Q: What does MACE-MPA-0 (machine-learned potential) give for trigonal AlYAs<sub>2</sub> in P3m1, trigonal?
A: The lowest optical phonon at the zone centre (negative if imaginary) is 45.60 cm⁻¹.

Task: estimate the a dielectric-dependent hybrid with spin–orbit coupling result for β-Al0.25In0.5Ga1.25O3/β-AlIn0.25Ga0.75O3 on β-Ga2O3(010) (remark: this method failed a lab check: barrier for holes).
Answer: hole barrier from the first layer into the second 0.189 eV

Q: What does PET-MAD-S 1.6+D3(BJ) (machine-learned potential) give for a two-dimensional crystal of Mo2SSeTe2 in C2/m, No. 12 (1 layer)?
A: The cleavage energy is 0.4 J/m².

Q: What does r2SCAN give for orthorhombic Fe<sub>2</sub>UB<sub>6</sub> in Immm, orthorhombic?
A: The electrons per atom (filled shells, B 2p) is 2.5 and the band centre from the Fermi level (filled shells, B 2p) is -5.45 eV.

Task: estimate the r2SCAN result for Pr2Sn2O7 in Fd-3m.
Answer: electron density of states mass 0.34 m_e, effective density of conduction states at 300 K 5e+18 per cm³, distance to the next conduction band 1.54 eV, hole mass 2.0 m_e, hole density of states mass 4.5 m_e and effective density of valence states at 300 K 2.4e+20 per cm³

Q: What does SevenNet-0 (machine-learned potential) give for cubic Sc<sub>6</sub>SiGeC<sub>2</sub> in Fm-3m, cubic (+0.8% biaxial strain in the (001) plane)?
A: The lowest optical phonon at the zone centre (negative if imaginary) is -102.0 cm⁻¹.

Q: What does PET-MAD-S 1.6 (machine-learned potential) give for cubic RbCsS in F-43m, cubic?
A: The lowest optical phonon at the zone centre (negative if imaginary) is 69.05 cm⁻¹, the mean lattice thermal conductivity at 300 K is 1.407 W/(m K) and the mean lattice thermal conductivity at 300 K with a single isotope of each element is 1.408 W/(m K).

Task: estimate the PBEsol result for Y4CoRh5Sn4 in Pm.
Answer: calculated band gap 0.0 eV

Q: What does r2SCAN+rVV10 give for the hexagonal Hf(10-11)/tetragonal CdAs<sub>2</sub>(110) interface (remark: this method failed a lab check: work of separation)?
A: The work of separation is 3.00 J/m².

Task: estimate the r2SCAN+rVV10 result for monoclinic SnCuAg<sub>2</sub>Se<sub>3</sub>S in Cm, monoclinic.
Answer: mean Bader charge (Ag) 0.36 e, mean Bader charge (Cu) 0.51 e, mean Bader charge (Sn) 1.31 e, mean Bader charge (Se) -0.59 e and mean Bader charge (S) -0.78 e

Task: estimate the LAK result for tetragonal RuCrZrTi in P4mm, tetragonal.
Answer: net magnetic moment 0.4 μB per atom

Task: estimate the r2SCAN result for monoclinic Mo<sub>3</sub>WV<sub>3</sub> in P2<sub>1</sub>/m, monoclinic.
Answer: volume 15 Å³ per atom

Q: What does r2SCAN give for the (10-17) surface of Eu2Pd6Si in R-3m?
A: The work function is 4.1 eV.

Task: estimate the r2SCAN result for Ti5Mn4Sn in P4/mmm.
Answer: largest spin moment within a sphere 3.09 μB

Q: What does PET-OMat-S+D3(BJ) (machine-learned potential) give for CsCl-type KH in Pm-3m (-1.2% biaxial strain in the (001) plane)?
A: The lowest optical phonon at the zone centre (negative if imaginary) is 473.1 cm⁻¹.

Task: estimate the HSE06 result for monoclinic Bi<sub>4</sub>B<sub>6</sub>O<sub>15</sub> in C2/c, monoclinic.
Answer: calculated band gap 4.6 eV

Q: What does HSE06 give for trigonal BiBaTeO<sub>6</sub> in P312, trigonal?
A: The sizes of the largest moments within atomic spheres (Bi) is 0.14 μB and the sizes of the largest moments within atomic spheres (O) is 0.13 μB.

Q: What does r2SCAN+rVV10 give for triclinic In<sub>2</sub>Rb<sub>4</sub>S<sub>5</sub> in P-1, triclinic (remark: without LO-TO splitting)?
A: The highest zone-center phonon frequency is 356 cm⁻¹.

Task: estimate the r2SCAN+rVV10 result for ZrO<sub>2</sub>(210) (polar orthorhombic hafnia type) covered by CoAl(110) (remark: this method failed a lab check: a work of adhesion's change between two substrates).
Answer: work of separation 1.35 J/m², work of adhesion (at most twice the metal's surface energy) 1.35 J/m² and contact angle 120 degrees

Task: estimate the r2SCAN result for cubic SnHfBa<sub>2</sub>O<sub>6</sub> in Fm-3m, cubic (at 300 K).
Answer: cubic forces at classical thermal displacements percent of harmonic 14, four phonon percent of heat carrying phonons scattering 11 and tunnelling percent of conductivity 4

Task: estimate the r2SCAN, at 300 K with vibrations result for orthorhombic AlZr<sub>4</sub>C<sub>2</sub> in Cmcm, orthorhombic.
Answer: volume at 300 K with vibrations by r2SCAN 16.88 Å³ per atom

Q: What does BEEF-vdW give for orthorhombic AlIn<sub>2</sub>Sc<sub>3</sub>N<sub>6</sub> in Amm2, orthorhombic?
A: The volume is 12 Å³ per atom.

Task: estimate the r2SCAN+rVV10 result for amorphous Si61Sr39 oxide (remark: a learned potential made the glass).
Answer: density 3.36 g/cm³

Q: What does r2SCAN+rVV10 give for YMnInSe3 in P21/m?
A: The mean on site force constant (Y) is 118 N/m, the mean on site force constant (Mn) is 110 N/m, the mean on site force constant (In) is 20 N/m and the mean on site force constant (Se) is 92 N/m.

Task: estimate the r2SCAN result for trigonal Bi<sub>6</sub>Ba<sub>5</sub>O<sub>18</sub> in P321, trigonal.
Answer: least plasma energy over polarisations 3.59 eV, ratio of the second-greatest to the greatest of the three principal plasma energies 0.98, share of sunlight that a flat surface absorbs 56 %, transmittance of daylight through a film 10 nm thick 86 %, plasmonic quality −ε1/ε2 at 633 nm 0.00 and reflectance at 633 nm 3 %

Q: What does r2SCAN give for orthorhombic TiAu<sub>2</sub>Si in Cmcm, orthorhombic?
A: The density is 11.97 g/cm³, the energy above competing phases is 47 meV/atom, the cohesive energy is 4.40 eV/atom and the states at Fermi level is 0.43 per eV per atom.

Q: What does PBEsol give for CuAlSiTe4 in I-4 (-2% biaxial strain in the (001) plane)?
A: The calculated band gap is 0.6 eV.

Q: What does r2SCAN give for hexagonal Ba<sub>3</sub>IrC<sub>3</sub>N<sub>3</sub> in P6<sub>3</sub>/m, hexagonal?
A: The electron mass (in the ab plane) is 0.50 m_e and the electron mass (along c) is 1.5 m_e.

Q: What does r2SCAN give for Y2MoN4 in P212121?
A: The volume is 13 Å³ per atom.

Q: What does r2SCAN+rVV10 give for monoclinic C<sub>6</sub>H<sub>20</sub>Cl<sub>2</sub>N<sub>4</sub>O<sub>4</sub>S in C2/c, monoclinic?
A: The hole mass (at 16° from c) is 44 m_e.

Q: What does r2SCAN+rVV10 with HSE06 band edges give for an Ag-site vacancy (V<sub>Ag</sub>) in monoclinic Bi<sub>2</sub>AgSe<sub>3</sub>Cl in P2<sub>1</sub>/m, monoclinic (in the growth that favours it most) (remark: further charges may be stable)?
A: The formation energy with Fermi level at valence band top (charge +1) is 0.46 eV and the formation energy with Fermi level at valence band top (charge -1) is 0.64 eV.

Task: estimate the r2SCAN+rVV10 result for monoclinic RhInI<sub>6</sub> in C2, monoclinic.
Answer: hole mass (along [101]) 0.93 m_e, hole mass (along b) 3.6 m_e and hole mass (along [10−1]) 8.3 m_e